1. Y2Sc2InN5 (C2/m): DFT-r2SCAN volume of the conventional unit cell 260.4 Å³, number of atoms in the cell 20
2. CuGaInO₄ (#160): PET-OMat-S (machine-learned potential) volume of the conventional unit cell (hexagonal axes, 21 atoms) 252.1 Å³, volume per atom 12.01 Å³
3. SnSr₂ (#62): DFT-r2SCAN volume of the conventional unit cell 459.6 Å³, number of formula units Z 4
4. C₄NbTaVZr (#160): PET-OMat-S (machine-learned potential) volume of the conventional unit cell (hexagonal axes) 267.4 Å³, number of formula units Z 3
5. CoPtSi₄ (#123): DFT-HSE06 volume of the conventional unit cell 83.84 Å³, number of formula units Z 1
6. Ba₄O₁₀Zr₃ (#139): DFT-HSE06 volume of the conventional unit cell 530.2 Å³, number of atoms in the cell 34
7. Al₃RhRu₂ (#65): PET-OMat-S (machine-learned potential) volume of the conventional unit cell (Z = 2) 162.3 Å³
8. GeO₆Si₂ (#5): DFT-r2SCAN volume of the conventional unit cell (Z = 2) 233.1 Å³
9. half-Heusler MgNiSb: DFT-PBEsol volume of the conventional unit cell (12 atoms) 217.1 Å³
10. HfIrRuSi₂ (#119): DFT-HSE06 volume of the conventional unit cell (Z = 2) 152.2 Å³, volume per atom 15.22 Å³
11. AlGaN₆Y₄ (#8): SevenNet-l3i5 (machine-learned potential) volume of the conventional unit cell (24 atoms) 375.6 Å³
12. beta-SSn: rev-vdW-DF2 volume of the conventional unit cell (Z = 4) 193.0 Å³
13. In₁₅O₅₆SbSn₁₆ (#166): DFT-r2SCAN volume of the conventional unit cell (hexagonal axes) 3234 Å³, number of formula units Z 3
14. GeNiY (#62): DFT-r2SCAN volume of the conventional unit cell 211.6 Å³, number of formula units Z 4, volume per atom 17.63 Å³
15. CsO₂Tm (#166): DFT-HSE06 volume of the conventional unit cell (hexagonal axes, 12 atoms) 216.1 Å³
16. Cu₂F₈SbSr (#2): DFT-PBEsol volume of the conventional unit cell 168.1 Å³, number of atoms in the cell 12, volume per atom 14.01 Å³
17. PtS₄Sn (#74): PET-MAD-S 1.6 (machine-learned potential) volume of the conventional unit cell (Z = 4) 537.7 Å³
18. ordered Cd₃Sb₁.₅As₀.₅ (#166): DFT-PBEsol volume of the conventional unit cell (hexagonal axes) 862.3 Å³, number of atoms in the cell 30
19. Ge₃SSe₂Y₆ (#12): OFR2 volume of the conventional unit cell (24 atoms) 571.2 Å³, volume per atom 23.80 Å³
20. CuScTe₂ (#113): SevenNet-l3i5 (machine-learned potential) volume of the conventional unit cell 203.2 Å³, number of formula units Z 2, volume per atom 25.40 Å³
21. Al6PSb4As (Pm): DFT-PBEsol volume of the conventional unit cell 318.8 Å³, number of atoms in the cell 12
22. MgPtY (#189): DFT-PBEsol volume of the conventional unit cell 186.5 Å³, number of atoms in the cell 9
23. AlCoLiV (#216): vdW-DF-cx volume of the conventional unit cell 188.0 Å³, number of atoms in the cell 16
24. Na₂NpS₄Sc (#10): DFT-r2SCAN volume of the conventional unit cell 176.9 Å³, number of formula units Z 1
25. Te (P3121): BLYP volume of the conventional unit cell 124.5 Å³, number of atoms in the cell 3, volume per atom 41.50 Å³
26. Au₃La₂Pd₇ (#160): r²SCAN+rVV10 volume of the conventional unit cell (hexagonal axes, 36 atoms) 657.4 Å³, volume per atom 18.26 Å³
27. GaO₆RuSr₂ (#225): DFT-PBEsol (remark: not the ground state) volume of the conventional unit cell 470.9 Å³, number of formula units Z 4, volume per atom 11.77 Å³
28. luzonite-type In₀.₂₅Ga₀.₇₅P: GFN1-xTB (tight binding) volume of the conventional unit cell (8 atoms) 185.1 Å³, volume per atom 23.14 Å³
29. C₄TaZr₃ (#221): r²SCAN+D3(BJ)-ATM volume of the conventional unit cell 99.26 Å³, number of atoms in the cell 8, volume per atom 12.41 Å³
30. antiperovskite CTi₃Tl: DFT-r2SCAN volume of the conventional unit cell (Z = 1) 76.35 Å³
31. AlGaPbS₄ (#125): B3LYP volume of the conventional unit cell (Z = 2) 351.5 Å³
32. SnCuO2 (P4mm): r²SCAN+D3(BJ) volume of the conventional unit cell (Z = 1) 63.82 Å³, volume per atom 15.96 Å³